DFT results

## FeRh4CuIn2 in P4/mmm, neutral Fe vacancy, Fe-rich
r²SCAN results
remark: ends as Rh on Fe's site beside a vacancy of Rh
unrelaxed E_form: 2.49 eV
change in net magnetic moment: -3.1 Bohr magnetons

## Y2Cr3O12 (yttrium chromate(VI)) in Fddd
r²SCAN results
elastic stiffness constant C44: 51.8 GPa
elastic stiffness constant C55: 24.8 GPa
elastic stiffness constant C66: 31.4 GPa